Computed values

| Formula | Space group | measured | Theory | Remark | Result |
|---|---|---|---|---|---|
| copper(II) orthophosphate | P2_1/c | - | r2SCAN+U | - | energy above hull 37 meV/atom; density 4.62 g/cm³ |
| LaCrSbO6 | Cc | - | r2SCAN+U | - | energy above hull 22 meV/atom; density 5.65 g/cm³; formation energy with spin-orbit coupling -2.463 eV/atom |
| TlAlW2O8 | P-3m1 | - | r2SCAN | - | energy above hull 18 meV/atom; cohesive energy 6.06 eV/atom; density 6.07 g/cm³; formation energy with spin-orbit coupling -2.339 eV/atom |
| Ag2AlSbTe4 | I-4 | - | r2SCAN+rVV10 | - | energy above hull 121 meV/atom; cohesive energy 2.99 eV/atom; density 5.44 g/cm³; formation energy with spin-orbit coupling -0.125 eV/atom |
| C8H8N2Br2 | C2/m | - | r2SCAN+rVV10 | - | energy above hull 378 meV/atom; cohesive energy 4.63 eV/atom; density 2.08 g/cm³ |
| BaAg2SnSeS3 | P1 | - | r2SCAN+rVV10 | - | energy above hull 4 meV/atom; cohesive energy 3.91 eV/atom; density 5.27 g/cm³; formation energy with spin-orbit coupling -0.909 eV/atom |
| LiMgWF6 | P-31c | - | r2SCAN+U | - | energy above hull 85 meV/atom; density 5.20 g/cm³ |
| TlSn2Cl5 | I4/mcm | - | r2SCAN+rVV10 | - | energy above hull 0.0 meV/atom; cohesive energy 3.22 eV/atom; density 4.73 g/cm³; formation energy with spin-orbit coupling -1.208 eV/atom |
| Li3NbO4 | I4/mmm | - | r2SCAN | - | energy above hull 62 meV/atom; cohesive energy 5.38 eV/atom; density 4.14 g/cm³ |
| SrHgTc2O8 | P-3m1 | - | r2SCAN+rVV10 | - | energy above hull 84 meV/atom; cohesive energy 4.96 eV/atom; density 3.93 g/cm³; formation energy with spin-orbit coupling -1.721 eV/atom |
| C2H16N4O18P2U2 | P-1 | - | r2SCAN+rVV10 | - | energy above hull 290 meV/atom; cohesive energy 4.52 eV/atom; density 3.43 g/cm³; formation energy with spin-orbit coupling -1.289 eV/atom |
| ordered Cs1.5Na0.5Re3C3N3S4 | Pmna | - | r2SCAN | - | energy above hull 22 meV/atom; cohesive energy 5.43 eV/atom; density 4.78 g/cm³; formation energy with spin-orbit coupling -0.528 eV/atom |
| RbTl2TiBr6 | P-1 | - | r2SCAN+U+rVV10 | - | energy above hull 41 meV/atom; density 4.88 g/cm³; formation energy with spin-orbit coupling -1.296 eV/atom |
| Bi2ScRhO6 | P21/c | - | r2SCAN | - | energy above hull 35 meV/atom; cohesive energy 4.91 eV/atom; density 8.74 g/cm³; formation energy with spin-orbit coupling -1.706 eV/atom |
| C10H8N4O6V | P21 | - | r2SCAN+rVV10 | - | energy above hull 219 meV/atom; cohesive energy 5.26 eV/atom; density 1.84 g/cm³ |
| C12H34Cl6O14Tb2 | P-1 | - | r2SCAN+rVV10 | 4f levels left out | energy above hull 134 meV/atom; density 2.41 g/cm³ |
| triclinic K2Mo4O13 | - | - | r2SCAN | - | energy above hull 15 meV/atom; cohesive energy 5.39 eV/atom; density 3.91 g/cm³ |
| SrFe2OS2 | Pmmn | - | r2SCAN | - | energy above hull 0.0 meV/atom; cohesive energy 4.80 eV/atom; density 4.13 g/cm³ |
| BiAuOTe | P4/nmm | - | r2SCAN | - | energy above hull 99 meV/atom; cohesive energy 3.23 eV/atom; density 10.83 g/cm³; formation energy with spin-orbit coupling -0.420 eV/atom |
| Tb2O(SeO3)2 | P4_2/ncm | - | r2SCAN | 4f levels left out | energy above hull 0.0 meV/atom; density 6.66 g/cm³ |
| SrGeOS2 | P2_12_12_1 | SrGeOS2 (orthorhombic): density = 3.536 g/cm³ (calculated from X-ray cell) | r2SCAN | - | energy above hull 0.0 meV/atom; cohesive energy 4.61 eV/atom; density 3.44 g/cm³ |
| MnGa2Se2S2 | P1 | - | r2SCAN | - | energy above hull 5 meV/atom; cohesive energy 3.69 eV/atom; density 4.20 g/cm³ |
| Ca2BrCl3 | R-3m | - | r2SCAN+rVV10 | - | energy above hull 24 meV/atom; cohesive energy 4.30 eV/atom; density 2.57 g/cm³ |
| Cs2RbBAs2 | C2/c | - | r2SCAN+rVV10 | - | energy above hull 9 meV/atom; cohesive energy 3.00 eV/atom; density 3.85 g/cm³ |
| Li8CuN3 | C2/m | - | r2SCAN | - | energy above hull 0.0 meV/atom; cohesive energy 3.01 eV/atom; density 2.08 g/cm³ |
| KAcTiS4 | P2_1/m | - | r2SCAN+rVV10 | - | energy above hull 12 meV/atom; cohesive energy 5.07 eV/atom; density 3.80 g/cm³; formation energy with spin-orbit coupling -1.924 eV/atom |
| PbU4O12 | C2/m | - | r2SCAN+U | - | energy above hull 47 meV/atom; density 7.63 g/cm³ |
| Rb8Fe2O7 | P2_1/c | - | r2SCAN+U | - | energy above hull 0.0 meV/atom; density 4.11 g/cm³ |
| Li2SrNpF8 | C2 | - | r2SCAN | - | energy above hull 8 meV/atom; cohesive energy 5.17 eV/atom; density 5.18 g/cm³; formation energy with spin-orbit coupling -3.804 eV/atom |
| Ba2Mg7H18 | P-1 | - | r2SCAN | - | energy above hull 0.0 meV/atom; cohesive energy 2.54 eV/atom; density 2.49 g/cm³ |
| MgV2O4 | P1 | MgV2O4 (spinel, Fd-3m): density = 4.246 g/cm³ (X-ray density) | r2SCAN+U | - | energy above hull 52 meV/atom; density 4.24 g/cm³ |
| Cu2Nb8O21 | C2/m | - | r2SCAN | - | energy above hull 12 meV/atom; cohesive energy 6.48 eV/atom; density 5.87 g/cm³ |